Formula & Symmetry & Method & Result \\
\hline
Sr₂Pd₄ZnPb₃ & P-4m2 & HSE12s & cell volume (10 atoms) 240.3 Å³ \\
cubic antiperovskite Ca₃PN & - & r2SCAN+rVV10 & cell volume 102.8 Å³; number of atoms in the cell 5; volume per atom 20.57 Å³ \\
CoNiW₂As₄ & P-3m1 & r2SCAN+rVV10 & cell volume (Z = 1) 118.9 Å³; volume per atom 14.87 Å³ \\
Zn₂N & P-3 & DFT-r2SCAN & cell volume (Z = 21) 785.0 Å³ \\
FrPtClF5 & Cm & DFT-r2SCAN & cell volume (16 atoms) 338.2 Å³ \\
Sr₂AgCuS₂F₂ & P-4m2 & DFT-r2SCAN & cell volume 143.0 Å³; number of atoms in the cell 8; volume per atom 17.88 Å³ \\
WRuIr₂ & Ama2 & DFT-r2SCAN & cell volume 228.5 Å³; number of formula units Z 4; volume per atom 14.28 Å³ \\
Hf₄CoIr₃Sb₄ & P-43m & LAK & cell volume 248.6 Å³; number of atoms in the cell 12; volume per atom 20.72 Å³ \\
NaLaTc₂O₆ & Pmc2₁ & DFT-HSE06 & cell volume 238.6 Å³; number of atoms in the cell 20 \\
Au₈Cu₆InGa & Cmmm & DFT-PBEsol & cell volume 480.6 Å³; number of formula units Z 2; volume per atom 15.02 Å³ \\
CSn₃O₈ & R3m & DFT-PBEsol & cell volume (hexagonal axes) 813.6 Å³; number of atoms in the cell 36; volume per atom 22.60 Å³ \\
indium monotelluride & C2/m & PET-OMAD-S+D3(BJ) (machine-learned potential) & cell volume 263.2 Å³; number of atoms in the cell 8 \\
TaNb₃P₂N₂ & Cm & r2SCAN+rVV10 & cell volume 213.9 Å³; number of formula units Z 2 \\
YAlPAs & R3m & MACE-MPA-0+D3(BJ) (machine-learned potential) & cell volume (hexagonal axes) 630.8 Å³; number of atoms in the cell 24 \\
FePdCo2 & I4/mmm & EAM (force field) & cell volume 98.73 Å³; number of formula units Z 2 \\
NaFe₂OsO₆ & R3 & r2SCAN+rVV10 & cell volume (hexagonal axes, Z = 3) 318.6 Å³; volume per atom 10.62 Å³ \\